DFT results

## tetragonal LiCaMoF$_{6}$ in P4$_{2}$nm
r2SCAN+U results
volume of the conventional unit cell (Z = 2): 240.8 Å³

## orthorhombic CaSi$_{2}$B$_{2}$O$_{8}$ in Pnma
DFT-r2SCAN results
unit cell volume: 545.5 Å³
number of formula units Z: 4